Calculated properties

## full-Heusler MnFe2Si, strained +3.6% in shear between [110] and [001]
MACE-MPA-0 (machine-learned potential) results
remark: without LO-TO splitting
highest-frequency Γ mode without LO–TO splitting: 324 1/cm

## Zr5Co in P4/mmm, +1.5% shear strain between [100] and [001]
EAM (force field) results
remark: without LO-TO splitting
highest-frequency Γ mode without LO–TO splitting: 213 1/cm